Simulation summary

[r2SCAN+rVV10] C10H16ClNO (P21): average partial charge on carbon by Bader partitioning = 0.08 e, average partial charge on hydrogen by Bader partitioning = 0.14 e, average partial charge on oxygen by Bader partitioning = -1.19 e, average partial charge on nitrogen by Bader partitioning = -1.11 e, average partial charge on chlorine by Bader partitioning = -0.76 e
[r²SCAN] ThPdIn (P-62m): average partial charge on thorium by Bader partitioning = 1.64 e, average partial charge on palladium by Bader partitioning = -1.39 e, average partial charge on indium by Bader partitioning = -0.25 e
[r2SCAN+rVV10] Sr2CeNpP4 (P2/m): average partial charge on strontium by Bader partitioning = 1.43 e, average partial charge on cerium by Bader partitioning = 1.72 e, average partial charge on neptunium by Bader partitioning = 1.76 e, average partial charge on phosphorus by Bader partitioning = -1.59 e
[r2SCAN+rVV10] C11H10N2O6 (P-1): average partial charge on carbon by Bader partitioning = 0.51 e, average partial charge on hydrogen by Bader partitioning = 0.10 e, average partial charge on oxygen by Bader partitioning = -0.95 e, average partial charge on nitrogen by Bader partitioning = -0.46 e
[r²SCAN] Sr3Zn2Ge3 (Cmcm): average partial charge on strontium by Bader partitioning = 1.32 e, average partial charge on zinc by Bader partitioning = -0.14 e, average partial charge on germanium by Bader partitioning = -1.23 e
[r²SCAN] La5Ag2Au (I4/mcm): average partial charge on lanthanum by Bader partitioning = 0.98 e, average partial charge on silver by Bader partitioning = -1.39 e, average partial charge on gold by Bader partitioning = -2.13 e
[r²SCAN] Ni3Bi4 (C2/m): average partial charge on nickel by Bader partitioning = -0.23 e, average partial charge on bismuth by Bader partitioning = 0.17 e
[r²SCAN] YbAg2 (I4/mmm): average partial charge on ytterbium by Bader partitioning = 1.36 e, average partial charge on silver by Bader partitioning = -0.68 e
[r2SCAN+rVV10] KSeBr3 (P21/m): average partial charge on potassium by Bader partitioning = 0.85 e, average partial charge on selenium by Bader partitioning = 0.35 e, average partial charge on bromine by Bader partitioning = -0.40 e
[r2SCAN+U] SrFe2(PO4)2·2H2O (C2/m): average partial charge on strontium by Bader partitioning = 1.71 e, average partial charge on iron by Bader partitioning = 1.53 e, average partial charge on hydrogen by Bader partitioning = 0.64 e, average partial charge on phosphorus by Bader partitioning = 3.87 e, average partial charge on oxygen by Bader partitioning = -1.51 e
[r2SCAN+rVV10] LaSb2P (Pm): average partial charge on lanthanum by Bader partitioning = 1.67 e, average partial charge on antimony by Bader partitioning = -0.23 e, average partial charge on phosphorus by Bader partitioning = -1.21 e
[r²SCAN] SrCa3Pt (C2): average partial charge on strontium by Bader partitioning = 0.95 e, average partial charge on platinum by Bader partitioning = -3.17 e
[r2SCAN+rVV10] C18H16F4N2 (P-1): average partial charge on carbon by Bader partitioning = 0.25 e, average partial charge on hydrogen by Bader partitioning = 0.05 e, average partial charge on nitrogen by Bader partitioning = -1.22 e, average partial charge on fluorine by Bader partitioning = -0.69 e
[r²SCAN] WMo3Cr4 (Pmmm): average partial charge on tungsten by Bader partitioning = -0.36 e, average partial charge on molybdenum by Bader partitioning = -0.15 e, average partial charge on chromium by Bader partitioning = 0.20 e
[r²SCAN] CsCl-type MnRh: average partial charge on manganese by Bader partitioning = 0.82 e, average partial charge on rhodium by Bader partitioning = -0.82 e
[r²SCAN] Hf3V8In (R3m): average partial charge on hafnium by Bader partitioning = 1.04 e, average partial charge on vanadium by Bader partitioning = -0.30 e, average partial charge on indium by Bader partitioning = -0.75 e